With r²SCAN shifted to the HSE06 gap, we obtain for Rb$_{2}$Hg(CO$_{3}$)$_{2}$ (space group C2/m) a refractive index (589 nm, 29° from c) of 1.59, a refractive index n at 53° from [100] (λ = 589 nm) of 1.70 and a refractive index at 589 nm for light polarized along b of 1.81. Calculations on silver cadmium indium fluoride (AgCdInF$_{6}$) (space group P4$_{2}$nm) with r²SCAN shifted to the HSE06 gap yield a n$_{⊥c}$ (λ = 589 nm) of 1.55 and a refractive index for 589 nm light polarised parallel to the c-axis of 1.56. With r²SCAN+rVV10 shifted to the HSE06 gap, we obtain for potassium lanthanum protactinium selenide (K$_{2}$La$_{2}$PaSe$_{6}$) (space group C2/m) a refractive index at 589 nm normal to the ab plane of 2.13, a refractive index at 589 nm for light polarized along b of 2.43 and a n$_{a}$(589 nm) of 2.44. With r²SCAN shifted to the HSE06 gap, we obtain for GaNbF6 (space group P312) a n$_{⊥c}$ (λ = 589 nm) of 1.66 and a refractive index for 589 nm light polarised parallel to the c-axis of 1.69. Calculations on sodium strontium tantalum sulfide (Na$_{3}$Sr$_{2}$TaS$_{6}$) (space group C2/m) with r²SCAN shifted to the HSE06 gap yield a refractive index (589 nm, 33° from c) of 2.52, a refractive index at 589 nm for light polarized along b of 2.58 and a refractive index n at 13° from [100] (λ = 589 nm) of 2.61. With r²SCAN+rVV10 shifted to the HSE06 gap, we obtain for cesium potassium cadmium antimonide (CsKCd$_{2}$Sb$_{2}$) (space group P$\bar{3}$m1) a n$_{⊥c}$ (λ = 589 nm) of 3.81 and a refractive index for 589 nm light polarised parallel to the c-axis of 2.86. Calculations on EuAt$_{2}$ (space group P$\bar{3}$m1) with r²SCAN+rVV10 shifted to the HSE06 gap yield a n$_{⊥c}$ (λ = 589 nm) of 2.13 and a refractive index for 589 nm light polarised parallel to the c-axis of 2.04. Calculations on CaMnO3 (space group R-3) with r²SCAN+U shifted to the HSE06 gap yield a n$_{⊥c}$ (λ = 589 nm) of 2.35 and a refractive index for 589 nm light polarised parallel to the c-axis of 2.18. Calculations on potassium strontium iron bromide (KSrFeBr$_{5}$) (space group C2/c) with r²SCAN+U+rVV10 shifted to the HSE06 gap yield a refractive index (589 nm, nearly ⊥ bc plane) of 1.73, a refractive index (589 nm, 5° from c) of 1.74 and a refractive index at 589 nm for light polarized along b of 1.75. With r²SCAN+rVV10 shifted to the HSE06 gap, we obtain for PON$_{3}$F$_{2}$ (space group P$\bar{1}$) a n (λ = 589 nm, E at 33° to b) of 1.46, a refractive index n at 32° from [100] (λ = 589 nm) of 1.48 and a refractive index (589 nm, 5° from c) of 1.93. With r²SCAN+rVV10 shifted to the HSE06 gap, we obtain for ScPoBr (space group Pmmn) a n$_{a}$(589 nm) of 3.66, a refractive index at 589 nm for light polarized along b of 3.82 and a refractive index for 589 nm light polarised parallel to the c-axis of 2.86. With r²SCAN+rVV10 shifted to the HSE06 gap, we obtain for rubidium silver gallium chloride (RbAgGa$_{2}$Cl$_{8}$) (space group P$\bar{3}$) a n$_{⊥c}$ (λ = 589 nm) of 1.77 and a refractive index for 589 nm light polarised parallel to the c-axis of 1.76. Calculations on Rb2CeY2S6 (space group C2/m) with r²SCAN+rVV10 shifted to the HSE06 gap yield a refractive index at 589 nm normal to the ab plane of 2.12, a n$_{a}$(589 nm) of 2.38 and a refractive index at 589 nm for light polarized along b of 2.39. Calculations on lead iridium bromide (Pb$_{2}$IrBr$_{8}$) (space group P$\bar{1}$) with r²SCAN+rVV10 shifted to the HSE06 gap yield a n (λ = 589 nm, E at 22° to b) of 1.11, a refractive index n at 14° from [100] (λ = 589 nm) of 2.01 and a refractive index (589 nm, 37° from c) of 2.15. With r²SCAN+rVV10 shifted to the HSE06 gap, we obtain for Sr4N2AtBr (space group R-3m) a n$_{⊥c}$ (λ = 589 nm) of 2.37 and a refractive index for 589 nm light polarised parallel to the c-axis of 2.41. Calculations on sodium uranium tin selenide (Na$_{3}$USn$_{2}$Se$_{6}$) (space group C2/m) with r²SCAN+rVV10 shifted to the HSE06 gap yield a refractive index at 589 nm normal to the ab plane of 2.78, a n (λ = 589 nm, E at 37° to b) of 3.18 and a refractive index n at 37° from [100] (λ = 589 nm) of 3.23.